DFT results

When Cd3HgS4 (#38) (biaxial ε∥ = +1.5%, (010) plane) is calculated with LDA, the effective mass of electrons is 0.09 m₀. We ran r²SCAN+rVV10 on SbSeF (#156) and found that its effective mass of electrons is 0.23 m₀. When Rb2Li2SnO4 (#12) is calculated with r2SCAN, the effective mass of electrons is 0.42 m₀. We ran r²SCAN+rVV10 on Bi4Po2O9Br2 (#99) and found that its effective mass of electrons is 0.25 m₀. We ran HSE06 on C (C2/m) (+0.5% uniaxial strain along [100]) and found that its effective mass of electrons is 0.43 m₀. Experiment gives unstrained C (diamond, Fd-3m) an electron mass of 0.386 m_e (single crystal, conductivity, time-resolved cyclotron resonance). When C5H4AgF3N2O3S (C2/c) is calculated with r²SCAN+rVV10, the effective mass of electrons is 7.60 m₀. When Ga2AlPSb2 (#44) is calculated with PBEsol, the effective mass of electrons is 0.25 m₀. When Rb2In3 (#139) is calculated with r2SCAN, the effective mass of electrons is 0.12 m₀.